Calculated properties

r2SCAN gives Sc3AgAl intermetallic (space group Cmcm, No. 63) a unit-cell volume (20 atoms) of 420.0 Å³.
LDA gives cesium nitrite (space group Imm2, No. 44) a volume of the unit cell of 185.4 Å³ and a number of formula units Z of 2.